First-principles data

DFT-r2SCAN predicts that zinc-blende gallium(III) nitride (space group F-43m) has a shortest Ga–N distance of 1.95 angstrom.